Task: estimate the LDA result for a neutral Ge vacancy (site 3 of 6) in Sn2Ge6SeTe7 (P1) (32-atom cell, from the pure elements) (remark: doubtful: it includes the strain energy of another functional's geometry).
Answer: E<sub>f</sub> 0.51 eV

Task: estimate the HSE06 result for a neutral O vacancy (6-fold site) in Sr2Fe3O3S2 (Pbam) (40-atom cell, from the pure elements) (remark: doubtful: it includes the strain energy of another functional's geometry).
Answer: E<sub>f</sub> 4.08 eV

Task: estimate the PET-MAD-S 1.6 (machine-learned potential) result for a neutral Cu-on-Au antisite defect in AuCu<sub>7</sub> (Fm-3m) (32-atom cell, Cu-rich).
Answer: E<sub>f</sub> 0.06 eV

Q: What does HSE06 give for a neutral U-site vacancy in cesium uranyl chloride (C2/m) (36-atom cell, from the pure elements) (remark: doubtful: it includes the strain energy of another functional's geometry)?
A: The E<sub>f</sub> is 17.41 eV.

Q: What does r2SCAN+rVV10 give for a neutral Bi vacancy in BiInO2 (P63/mmc) (Bi-rich)?
A: The E<sub>f</sub> is 0.61 eV.

Q: What does mBEEF give for a neutral N interstitial in Ti2V2C3N (R-3m) (32-atom cell, from the pure elements) (remark: doubtful: it includes the strain energy of another functional's geometry)?
A: The E<sub>f</sub> is 3.80 eV.

Task: estimate the PBEsol result for a neutral H interstitial in RuNiAl<sub>12</sub> (Amm2) (28-atom cell, from the pure elements).
Answer: E<sub>f</sub> 0.57 eV

Task: estimate the PBEsol result for a neutral Cu vacancy in MgH6Cu3O6Cl2 (P-3m1) (36-atom cell, from the pure elements).
Answer: E<sub>f</sub> 1.99 eV